At the vdW-DF2 level, tetragonal Ag2ZnGeTe4 (No. 121) shows a volume of the unit cell of 558.0 Å³ and a number of formula units Z of 2.
At the HSE06+D3(BJ) level, trigonal Hf3S2Se3Te (No. 156) shows a unit cell volume of 212.1 Å³ and a number of atoms in the cell of 9.